DFT results

compound, symmetry, system, method, remark, result
hexagonal CrCo5, "P-62m, hexagonal", -, DFT-LDA, doubtful: it includes the strain energy of another functional's geometry, heat of formation 0.1 eV/atom
tetragonal DyRu2Ge2, "I4/mmm, tetragonal", -, r2SCAN meta-GGA, -, Drude plasma energy ħΩ_p 4.42 eV; rms electron group velocity at EF 5.66 ×10⁵ m/s; electrical resistivity times electron MFP 15.0 ×10⁻¹⁶ Ω m²; minimum plasma energy ħω_p 3.82 eV; plasma frequency along the direction where it is highest 5.43 eV; ρ × λ (best axis) 10.4 ×10⁻¹⁶ Ω m²
tetragonal CaCoNiB2, "I-4m2, tetragonal", -, r2SCAN meta-GGA, -, resistivity–mean free path product along the worst axis 18.0 ×10⁻¹⁶ Ω m²
tetragonal LiNi2O(PO4), "I4_1md, tetragonal", -, HSE06 hybrid DFT, -, HSE06-calculated average altermagnetic (AM) splitting of opposite-spin bands 0.097 eV
full-Heusler Co2FeSn, -, -, r2SCAN meta-GGA, -, mass density 9.17 g cm⁻³; ΔE vs. competing phases 59 meV atom⁻¹; cohesive energy per atom 4.40 eV/atom; electronic density of states at the Fermi level N(EF) 0.14 per eV per atom
orthorhombic BaAl2Ge2, "Pnma, orthorhombic", conduction electrons, HSE06 + SOC, -, "S (300 K, doping 1e+18 cm⁻³) -9 μV/K; S (300 K, doping 1e+19 cm⁻³) -14 μV/K; S (300 K, doping 1e+20 cm⁻³) -50 μV/K; S (300 K, doping 1e+21 cm⁻³) -15 μV/K"
Zr3Cu2Zn7, R-3m, -, r2SCAN meta-GGA, -, electronic density of states at the Fermi level N(EF) 0.45 per eV per atom
orthorhombic Mg6GaSn2, "Immm, orthorhombic", -, r2SCAN meta-GGA, -, bulk modulus K 46 GPa
tetragonal SrMg2Ag2, "I4/mmm, tetragonal", -, r2SCAN meta-GGA, -, principal EFG component Vzz at the Sr site 0.97 ×10²¹ V/m²; (Vxx − Vyy)/Vzz at the Sr site 0.00; Sr quadrupolar coupling magnitude 7.18 MHz; highest nuclear quadrupole resonance frequency of strontium 1.20 MHz
hexagonal V4AuCuC2, "P-6m2, hexagonal", -, r2SCAN meta-GGA, -, e-ph resistivity at 300 K (I ∥ ab) 39.76 μΩ cm; phonon-induced electrical resistivity in the c direction at 300 K 28.83 μΩ cm; electron-phonon coupling constant λ 0.575; conduction-electron mean free path at 300 K 3.532 nm
tetragonal ThPtAl6, "P4/mmm, tetragonal", -, "the bands' velocities (r2SCAN, with PBEsol's spin-orbit correction)", -, "unscreened free-carrier plasma energy (r2SCAN meta-GGA, any SOC correction included) 3.44 eV"
CrB-type ScSi, -, -, r2SCAN meta-GGA, -, heat of formation -0.9 eV/atom
monoclinic HfMn2Pd8, "C2/m, monoclinic", -, r2SCAN meta-GGA, -, resistivity–mean free path product along the worst axis 26.9 ×10⁻¹⁶ Ω m²
rhombohedral ZnHfWO6, "R3, rhombohedral", -, r2SCANh, -, atomic volume 12 Å³ per atom
monoclinic LaPdScS3, "P2_1/m, monoclinic", -, r2SCAN meta-GGA, -, bulk modulus K 84 GPa
cubic RbKHgSe, "F-43m, cubic", -, r2SCAN+rVV10, -, me* (DOS) 2.2 m_0; effective density of states in the conduction band at 300 K 7.9e+19 cm^-3; energy separation to the next conduction band 0.52 eV; effective hole mass 0.87 m_0; hole DOS effective mass 2.8 m_0; VB effective density of states at 300 K 1.2e+20 cm^-3